Computed values

HSE06 predicts that Sc6WO12 in R-3 ((0001) biaxial strain, ε = -1.2%) has an out-of-plane strain normal to (0001) of 0.903 %.